DFT results

compound; space group; method; remark; result
Ra2BiFeS5; Pnma; r2SCAN+rVV10; -; total magnetic moment per formula unit 0.00 Bohr magnetons
LuYN2; R-3m; r2SCAN; -; total spin moment per formula unit 0.00 μB
Cu-Mn compound Cu3Mn; R-3m; r2SCAN; not the ground state; total spin moment 4.1 μB per formula unit
Ag2FeO6Te; P1; r2SCAN; -; total magnetic moment per formula unit 0.00 μB
cesium samarium copper selenide CsSm2CuSe4; Cmcm; r2SCAN; 4f moments left out; net magnetic moment 0.00 μB per formula unit
Ni-Be compound NiBe2; Fddd; r2SCAN; -; total magnetic moment 0.00 μB per formula unit
ClGdMoO4; C2/m; r2SCAN+U; the magnetic order is undecided; magnetic moment 0.00 μB per formula unit
chromium gallium sulfide CrGa2S4; P-3m1; sX-LDA; another spin order may be lower; magnetic moment per formula unit 3.98 μB
rubidium lithium magnesium iodide RbLiMgI4; I222; r2SCAN; -; net moment per formula unit 0.00 μB
magnesium cobalt copper oxide Mg2CoCuO6; R3; HSE06; another spin order may be lower; net magnetic moment 4.0 μB per formula unit
Al4B4MgO16V3; Pm; r2SCAN+U; -; magnetic moment 0.00 μB/formula unit
silver telluride AgTe2; P-3m1; r2SCAN+rVV10; -; total magnetic moment per formula unit 0.00 Bohr magnetons
Fe3AuZn2; P-3m1; PBEsol; another spin order may be lower; total spin moment 7.22 μB per formula unit
C10H10N4O8U; P-1; r2SCAN+rVV10; -; magnetic moment per formula unit 0.00 μB
magnesium rhodium gallium germanide Mg2Rh4GaGe; P4/mmm; r2SCAN; -; magnetic moment per formula unit 0.00 μB
BCo6NZn2; P4/mmm; HSE06; another spin order may be lower; magnetic moment per formula unit 8.03 μB
HMgNTi2; R3m; r2SCAN; -; net moment per formula unit 0.00 μB
Fe-Pt-Ni compound Fe4Pt3Ni2; C2/m; r2SCAN; another spin order may be lower; total spin moment per formula unit 14.52 μB
silver fluoride Ag3F2; C2/m; r2SCAN+rVV10; -; net magnetic moment 0.00 μB/formula unit
rubidium lead neptunium selenide Rb3Pb2NpSe6; C2/m; r2SCAN+rVV10; -; net moment 2.18 μB/formula unit
tantalum telluride Ta2Te3; C2/m; optB86b-vdW; -; net magnetic moment 0.00 μB/formula unit
BS2Tl; Cc; PBE; -; total magnetic moment 0.00 μB per formula unit
Ti-Ir-Co compound TiIrCo4; F-43m; PBEsol+SOC; -; net magnetic moment 5.89 μB per formula unit
Ce6S17Si4; P-1; r2SCAN+D4; -; magnetic moment 2.00 μB/formula unit